1. Rb2TcBr2Cl4 [I4/mmm, no. 139]: r²SCAN+rVV10 electrons per atom (filled shells, Rb 4p) 6.0, band centre from the valence band top (filled shells, Rb 4p) -9.07 eV, electrons per atom (filled shells, Tc 4d) 5.2, band centre from the valence band top (filled shells, Tc 4d) -2.68 eV, electrons per atom (filled shells, Br 4p) 5.4, band centre from the valence band top (filled shells, Br 4p) -1.46 eV
2. Ca6Pt2O [P21/c, no. 14]: r2SCAN electrons per atom (filled shells, Pt 5d) 9.5, band centre from the Fermi level (filled shells, Pt 5d) -3.02 eV, electrons per atom (filled shells, O 2p) 5.4, band centre from the Fermi level (filled shells, O 2p) -4.67 eV
3. YZr [Cmcm, no. 63]: r2SCAN electrons per atom (filled shells, Y 4d) 2.0, band centre from the Fermi level (filled shells, Y 4d) -1.09 eV, electrons per atom (filled shells, Zr 4d) 3.1, band centre from the Fermi level (filled shells, Zr 4d) -1.06 eV
4. Ti3Ta2MoB4 [Amm2, no. 38]: r2SCAN electrons per atom (filled shells, B 2p) 2.6, band centre from the Fermi level (filled shells, B 2p) -3.37 eV
5. Ba6S5 [C2/m, no. 12]: r²SCAN+rVV10 electrons per atom (filled shells, Ba 5p) 6.0, band centre from the Fermi level (filled shells, Ba 5p) -14.52 eV, electrons per atom (filled shells, S 3p) 5.5, band centre from the Fermi level (filled shells, S 3p) -3.76 eV
6. LaPt4In4 [P63/mmc, no. 194]: r2SCAN electrons per atom (filled shells, In 5s) 1.1, band centre from the Fermi level (filled shells, In 5s) -6.14 eV, electrons per atom (filled shells, In 5p) 2.0, band centre from the Fermi level (filled shells, In 5p) -3.74 eV
7. PtGa2Al6 [Immm, no. 71]: r2SCAN electrons per atom (filled shells, Al 3p) 1.9, band centre from the Fermi level (filled shells, Al 3p) -4.39 eV
8. CsAuThTe3 [Cmcm, no. 63]: r²SCAN+rVV10 electrons per atom (filled shells, Cs 5p) 6.0, band centre from the valence band top (filled shells, Cs 5p) -8.69 eV, electrons per atom (filled shells, Au 5d) 9.7, band centre from the valence band top (filled shells, Au 5d) -3.93 eV, electrons per atom (filled shells, Th 6d) 2.5, electrons per atom (filled shells, Th 5f) 0.6